DFT-PBE gives Ta$_3$Sb in Pm$\bar{3}$n a cell volume V (8 atoms) of 148.8 Å³. GFN1-xTB (tight binding) predicts that CSi$_3$ in P$\bar{4}$m2 has a unit cell volume of 64.14 Å³, a number of formula units Z of 1 and a volume per atom of 16.04 Å³. SevenNet-0 (machine-learned potential) gives Sr$_2$ZrSnO$_6$ in I4/m a volume of the conventional unit cell (Z = 2) of 281.6 Å³. SevenNet-l3i5 (machine-learned potential) gives CdPb2Se3 in P-3m1 a conventional cell volume (Z = 1) of 166.3 Å³ and a volume per atom of 27.72 Å³. DFT-r2SCAN gives Nb$_2$V$_5$Cu$_3$ in Pmm2 a cell volume V of 1110 Å³, a number of formula units Z of 8 and a volume per atom of 13.88 Å³. PBE+D3(BJ) gives monoclinic InSe a unit cell volume (Z = 4) of 205.9 Å³. r²SCAN+D3(BJ) gives W$_2$MoS$_4$Te$_2$ in Cm a unit cell volume of 366.8 Å³, a number of formula units Z of 2 and a volume per atom of 20.38 Å³. DFT-PBEsol gives LuFe$_6$Sn$_6$ in P6/mmm a volume of the conventional unit cell (Z = 1) of 213.6 Å³. DFT-r2SCAN gives Tl$_5$Cu$_4$S$_4$ in I4/m a unit cell volume (26 atoms) of 567.6 Å³ and a volume per atom of 21.83 Å³. DFT-r2SCAN gives Mg$_3$Be$_4$Te$_7$ in P3m1 a volume of the conventional unit cell (14 atoms) of 348.5 Å³. TPSS gives InGe in P4/mmm a unit cell volume (2 atoms) of 44.76 Å³ and a volume per atom of 22.38 Å³. PET-OMat-S (machine-learned potential) gives Ba$_2$CdBi$_2$ in Cmc2$_1$ a cell volume V (20 atoms) of 826.9 Å³ and a volume per atom of 41.35 Å³. r²SCAN+rVV10 predicts that BaHo$_2$Te$_4$ in Pnma has a unit cell volume (Z = 4) of 979.7 Å³. DFT-r2SCAN predicts that Zr$_{12}$O$_4$N$_9$ in R$\bar{3}$m has a volume of the unit cell (hexagonal axes) of 917.2 Å³ and a number of formula units Z of 3. DFT-r2SCAN predicts that Hf$_3$N$_4$ in I$\bar{4}$3d has a unit cell volume (28 atoms) of 430.4 Å³. DFT-r2SCAN predicts that MoRu$_3$Al$_2$ in Cmmm has a unit cell volume (Z = 4) of 331.2 Å³. PET-OMat-S (machine-learned potential) gives V$_2$TaNbO$_8$ in Immm a volume of the unit cell of 277.8 Å³ and a number of formula units Z of 2. DFT-PBEsol predicts that MgTaN2 in I41/amd has a conventional cell volume (Z = 4) of 161.2 Å³. MACE-MPA-0 (machine-learned potential) predicts that La$_4$Fe$_3$O$_{10}$ in I4/mmm has a conventional cell volume of 445.3 Å³ and a number of atoms in the cell of 34. r²SCANh predicts that N-Nb$_2$O$_5$ has a unit cell volume (112 atoms) of 1570 Å³. DFT-PBE gives HfSi$_4$C$_5$ in I$\bar{4}$m2 a cell volume of 230.2 Å³ and a number of atoms in the cell of 20. DFT-PBEsol predicts that Cs$_4$Te$_5$Se in Cm has a unit cell volume of 839.6 Å³ and a number of formula units Z of 2. r²SCAN+rVV10 gives CsYMnTe$_3$ in Cmcm a cell volume of 866.9 Å³ and a number of formula units Z of 4. AM05 gives YInGa in P3m1 a cell volume (3 atoms) of 65.83 Å³.